{"compound": "Y2Pt4Al3Ge", "space_group": "#115", "method": "DFT-r2SCAN", "electrons per atom (filled shells, Ge 4s)": 1.3, "band centre from the Fermi level (filled shells, Ge 4s) [eV]": -9.54, "electrons per atom (filled shells, Ge 4p)": 2.9, "band centre from the Fermi level (filled shells, Ge 4p) [eV]": -4.06}
{"compound": "BaIn6Bi2", "space_group": "#123", "method": "r2SCAN+rVV10", "electrons per atom (filled shells, Ba 5p)": 6.0, "band centre from the Fermi level (filled shells, Ba 5p) [eV]": -14.29, "electrons per atom (filled shells, In 5s)": 1.3, "band centre from the Fermi level (filled shells, In 5s) [eV]": -4.55, "electrons per atom (filled shells, In 5p)": 1.7, "band centre from the Fermi level (filled shells, In 5p) [eV]": -3.67}
{"compound": "RbAmPo2", "space_group": "R-3m", "method": "r2SCAN+rVV10", "electrons per atom (filled shells, Rb 4p)": 6.0, "band centre from the Fermi level (filled shells, Rb 4p) [eV]": -11.33, "electrons per atom (filled shells, Am 6d)": 1.9, "band centre from the Fermi level (filled shells, Am 6d) [eV]": -2.95, "electrons per atom (filled shells, Am 5f)": 6.6, "band centre from the Fermi level (filled shells, Am 5f) [eV]": -0.63}
{"compound": "CsKGa2I8", "space_group": "R-3", "method": "r2SCAN+rVV10", "electrons per atom (filled shells, Ga 4p)": 1.8, "electrons per atom (filled shells, I 5p)": 5.3, "band centre from the valence band top (filled shells, I 5p) [eV]": -1.17}
{"compound": "jokokuite (MnSO4·5H2O)", "method": "r2SCAN+U+rVV10", "electrons per atom (filled shells, O 2p)": 5.0, "band centre from the valence band top (filled shells, O 2p) [eV]": -4.85}
{"compound": "Ti2CoAg", "space_group": "#123", "method": "DFT-r2SCAN", "electrons per atom (filled shells, Ti 3d)": 3.0, "band centre from the Fermi level (filled shells, Ti 3d) [eV]": -1.74, "electrons per atom (filled shells, Co 3d)": 7.8, "band centre from the Fermi level (filled shells, Co 3d) [eV]": -2.51, "electrons per atom (filled shells, Ag 4d)": 9.7, "band centre from the Fermi level (filled shells, Ag 4d) [eV]": -5.39}
{"compound": "Ag2Au5Zn5", "space_group": "#12", "method": "DFT-r2SCAN", "electrons per atom (filled shells, Ag 4d)": 9.9, "band centre from the Fermi level (filled shells, Ag 4d) [eV]": -5.12, "electrons per atom (filled shells, Au 5d)": 9.8, "band centre from the Fermi level (filled shells, Au 5d) [eV]": -4.95, "electrons per atom (filled shells, Zn 3d)": 10, "band centre from the Fermi level (filled shells, Zn 3d) [eV]": -7.80}
{"compound": "KCuPaSe4", "space_group": "#11", "method": "r2SCAN+rVV10", "electrons per atom (filled shells, K 3p)": 6.0, "band centre from the Fermi level (filled shells, K 3p) [eV]": -14.08, "electrons per atom (filled shells, Cu 3d)": 9.6, "band centre from the Fermi level (filled shells, Cu 3d) [eV]": -2.82, "electrons per atom (filled shells, Pa 6d)": 2.8, "electrons per atom (filled shells, Pa 5f)": 1.7}
{"compound": "CoIrCuSi", "space_group": "#216", "method": "DFT-r2SCAN", "electrons per atom (filled shells, Co 3d)": 7.9, "band centre from the Fermi level (filled shells, Co 3d) [eV]": -2.29, "electrons per atom (filled shells, Ir 5d)": 8.2, "band centre from the Fermi level (filled shells, Ir 5d) [eV]": -3.77, "electrons per atom (filled shells, Cu 3d)": 9.7, "band centre from the Fermi level (filled shells, Cu 3d) [eV]": -3.26}
{"compound": "Rb5AuOBr2", "space_group": "#63", "method": "r2SCAN+rVV10", "electrons per atom (filled shells, Br 4p)": 5.8, "band centre from the valence band top (filled shells, Br 4p) [eV]": -3.26}
{"compound": "Ni2Pt2SnSi", "space_group": "#99", "method": "DFT-r2SCAN", "electrons per atom (filled shells, Ni 3d)": 8.9, "band centre from the Fermi level (filled shells, Ni 3d) [eV]": -2.40, "electrons per atom (filled shells, Pt 5d)": 9.1, "band centre from the Fermi level (filled shells, Pt 5d) [eV]": -4.12, "electrons per atom (filled shells, Sn 5s)": 1.4, "band centre from the Fermi level (filled shells, Sn 5s) [eV]": -9.02}
{"compound": "C10H4F2", "space_group": "P21/c", "method": "r2SCAN+rVV10", "electrons per atom (filled shells, C 2p)": 2.7, "band centre from the valence band top (filled shells, C 2p) [eV]": -4.67, "electrons per atom (filled shells, H 1s)": 0.7, "band centre from the valence band top (filled shells, H 1s) [eV]": -7.07, "electrons per atom (filled shells, F 2p)": 5.3, "band centre from the valence band top (filled shells, F 2p) [eV]": -6.05}
{"compound": "Tm5Sb3", "space_group": "P63/mcm", "method": "r2SCAN+rVV10", "electrons per atom (filled shells, Tm 5d)": 2.2, "band centre from the Fermi level (filled shells, Tm 5d) [eV]": -2.20, "electrons per atom (filled shells, Sb 5s)": 1.4, "band centre from the Fermi level (filled shells, Sb 5s) [eV]": -10.22, "electrons per atom (filled shells, Sb 5p)": 3.7, "band centre from the Fermi level (filled shells, Sb 5p) [eV]": -3.49}
{"compound": "Y3Mg3CuGa2", "space_group": "P-62m", "method": "DFT-r2SCAN", "electrons per atom (filled shells, Ga 4p)": 3.0, "band centre from the Fermi level (filled shells, Ga 4p) [eV]": -1.50}
{"compound": "Ce3Zn11", "space_group": "#71", "method": "DFT-r2SCAN", "electrons per atom (filled shells, Ce 5d)": 3.2, "band centre from the Fermi level (filled shells, Ce 5d) [eV]": -2.17, "electrons per atom (filled shells, Ce 4f)": 1.2, "band centre from the Fermi level (filled shells, Ce 4f) [eV]": -0.36, "electrons per atom (filled shells, Zn 3d)": 9.9, "band centre from the Fermi level (filled shells, Zn 3d) [eV]": -7.42}
{"compound": "Zn2InO2(PO4)", "space_group": "#15", "method": "DFT-r2SCAN", "electrons per atom (filled shells, P 3p)": 1.0, "band centre from the valence band top (filled shells, P 3p) [eV]": -5.61, "electrons per atom (filled shells, O 2p)": 5.1, "band centre from the valence band top (filled shells, O 2p) [eV]": -2.94}